Simulation summary

According to HSE06, SrTiSiO5 [P212121] has a total magnetic moment of 0.00 μB/formula unit.
According to r2SCAN+rVV10, Ra$_4$GeSiS$_8$ [No. 26] has a total spin moment of 0.00 μB/formula unit.
At the r2SCAN+U level, CdNiO2 [Fd-3m] shows a total spin moment per formula unit of 0.00 μB.
At the SOGGA level, NbAg$_2$Cu [No. 123] (remark: doubtful: a missing or small moment may come from starting with too little spin, or none) shows a total spin moment of 0.00 μB/formula unit.
At the r2SCAN+rVV10 level, CsLuTe2 [P63/mmc] shows a net moment of 0.00 μB/formula unit.
At the HSE06 level, Mn$_2$AgAl$_3$ [No. 123] (remark: other calculations of this phase find no net moment) shows a magnetic moment per formula unit of 6.99 μB.
At the r²SCAN level, Cu2TcI6 [R-3] shows a M$_{tot}$ per f.u. of 0.00 Bohr magnetons.
According to r2SCAN+rVV10, Sn$_3$SbAs$_2$ [No. 164] has a total spin moment of 0.00 μB/formula unit.
At the TPSS level, SrFe$_2$TiO$_6$ [No. 146] shows a net moment per formula unit of 0.00 μB.
According to r²SCAN, YZr$_5$N$_4$ [No. 12] has a net moment of 0.00 μB/formula unit.
At the r²SCAN level, Na2LiLuI6 [C2] shows a net magnetic moment of 0.00 μB per formula unit.
At the r2SCAN+rVV10 level, NaAg$_3$S$_2$ [No. 12] shows a magnetic moment per formula unit of 0.00 μB.
At the rVV10 level, NpSe$_3$ [No. 11] (remark: other calculations of this phase find no net moment) shows a magnetic moment per formula unit of 3.0 μB.
At the AM05 level, B20 MnSi [P213] shows a total magnetic moment of 0.88 μB per formula unit.
At the r²SCAN level, ScFeIr [Imma] shows a magnetic moment of 2.5 μB per formula unit.
According to r2SCAN+U, Cs3Ag2PuBr9 [P-3m1] has a net moment of 4.00 μB/formula unit.
According to r2SCAN+rVV10, SeS$_2$ [No. 5] has a magnetic moment per formula unit of 0.00 μB.
According to r²SCAN, Zr$_3$Te$_4$S$_2$ [No. 156] has a net magnetic moment of 0.00 μB per formula unit.
According to HSE06, MnGaGe [No. 139] has a net magnetic moment of 3.56 μB/formula unit.
According to MS1, Fe$_2$Co$_2$Al$_7$ [No. 12] has a magnetic moment of 3.00 μB/formula unit.
At the r²SCAN level, Fe$_7$RhN [No. 131] shows a total magnetic moment of 20.59 μB per formula unit.
At the r2SCAN+rVV10 level, Cs3MgCl5 [I4/mcm] shows a magnetic moment of 0.00 μB/formula unit.
According to r²SCAN, CaAl$_4$ [No. 139] has a magnetic moment per formula unit of 0.00 μB.
At the HSE06 level, VMnRu$_2$ [No. 123] (remark: other calculations of this phase find no net moment) shows a total spin moment of 4.12 μB per formula unit.
According to r²SCAN, CsBa$_{11}$Th$_4$Au$_{24}$Zn$_8$ [No. 65] has a total spin moment of 0.00 μB per formula unit.
According to r²SCAN, Li$_3$WO$_4$(OH) [No. 186] has a magnetic moment of 0.00 μB/formula unit.
According to r2SCAN+rVV10, ZnFeAuSe3 [P21212] has a magnetic moment of 0.00 μB/formula unit.
According to r2SCAN+rVV10, FeAsTe [P21/c] has a total spin moment per formula unit of 0.00 μB.
At the r2SCAN+rVV10 level, Ca$_3$Mg$_2$As$_3$ [No. 193] (remark: the magnetic order is undecided) shows a M$_{tot}$ per f.u. of 0.9 Bohr magnetons.
At the r2SCAN+rVV10 level, InVO$_4$ [No. 63] shows a net magnetic moment of 0.00 μB per formula unit.
At the BEEF-vdW level, SnVS$_3$Se [No. 6] (remark: another spin order may be lower) shows a magnetic moment of 0.92 μB/formula unit.
According to r²SCAN, BaYF$_5$ [No. 15] has a total magnetic moment per formula unit of 0.00 μB.